compound, space group, case, functional, remark, result
Zn5Cu2Ni, No. 139, -, r²SCAN, -, elastic constant (C11) 170 GPa; elastic constant (C12) 103 GPa; elastic constant (C13) 129 GPa; elastic constant (C33) 146 GPa; elastic constant (C44) 87.1 GPa; elastic constant (C66) 66.5 GPa
Co2Mg3Sm4, No. 10, -, r²SCAN, -, plasma frequency 1.96 eV; rms Fermi velocity 2.23 ×10⁵ m/s; resistivity times mean free path 31.3 ×10⁻¹⁶ Ω m²; lowest plasma frequency 1.77 eV; highest plasma frequency 2.21 eV; resistivity times mean free path along best axis 27.4 ×10⁻¹⁶ Ω m²
RbNaMoO4, P21/m, -, r²SCAN, -, quadrupole coupling size (Na) 1.22 MHz; highest NQR line (Na) 0.632 MHz; field gradient Vzz (Mo) -3.82 ×10²¹ V/m²; field gradient's asymmetry (Mo) 0.96; quadrupole coupling size (Mo) 2.03 MHz; highest NQR line (Mo) 0.541 MHz
Y6VBi2, P-62m, -, r2SCAN+rVV10, -, states at the Fermi level per eV per atom of its element (Y 4d) 0.63; states at the Fermi level per eV per atom of its element (V 3d) 0.34; states at the Fermi level per eV per atom of its element (Bi 6s) 0.008; states at the Fermi level per eV per atom of its element (Bi 6p) 0.061
Zn2AgF6, No. 136, -, r2SCAN shifted to the HSE06 gap, -, refractive index at long wavelengths 1.71; electronic permittivity 2.92; refractive index at 589 nm 1.82; birefringence at long wavelengths 0.099; birefringence at 589 nm 0.173; onset of direct absorption at 1 per μm 2.57 eV
Al2NaLiSe4, No. 121, at the lattice parameters of LiAgAl2Se4, r²SCAN, -, calculated smallest direct gap 2.701 eV
Ni2Co3RuTa2, No. 65, -, r²SCAN, -, lattice constant a 7.351 Å; lattice constant b 7.409 Å; lattice constant c 3.660 Å; density 12.61 g/cm³; mean distance to the nearest neighbour 2.574 Å
LaKGeS4, No. 4, 300 K, r2SCAN+rVV10, -, median free path (heat carriers) 13 nm; median speed (heat carriers) 1.8 km/s; median lifetime (heat carriers) 6.0 ps
PtNb6Ti, No. 38, -, r²SCAN, -, formation energy -0.24 eV per atom
ZnPtBa, No. 194, -, r²SCAN, -, reflectance (450 nm) 41 %; reflectance (550 nm) 48 %; reflectance (633 nm) 49 %; reflectance (650 nm) 50 %
orthorhombic CaAg(111) on top of rhombohedral InGaZnO4(11-20), -, -, r2SCAN+rVV10 with HSE06 band edges, this method failed a lab check: a barrier's change between two metals on one substrate, electron barrier -0.0506 eV; hole barrier 3.04 eV
Ba3SnO, P63/mmc, start: HSE06, G0W0 from HSE06 with spin-orbit coupling, -, margin of the class by G0W0 0.63 eV; inversion energy by G0W0 (negative if inverted) 0.63 eV; lasting inversion energy by G0W0 0.63 eV
Zr2RuPtBi2, I-42d, at 600 K, r²SCAN, -, frequency below which heat is carried (50%) 47 cm-1; frequency below which heat is carried (90%) 91 cm-1
Bi2SrBaO6, No. 4, -, r²SCAN, -, electron mass (at 18° from the normal to the bc plane) 0.32 m_e; electron mass (along b) 0.47 m_e; electron mass (at 18° from c) 0.48 m_e
NaBa3TaO6, R-3c, "Ti on Ta's site, in the growth that favours it most", r2SCAN with HSE06 band edges, -, formation energy with Fermi level at valence band top (charge +1) -0.15 eV; formation energy with Fermi level at valence band top (charge 0) 0.89 eV; formation energy with Fermi level at valence band top (charge -1) 2.07 eV
V4Cu3S8, No. 8, -, r²SCAN, -, permittivity at 633 nm (ε1) 9.7; permittivity at 633 nm (ε2) 8.7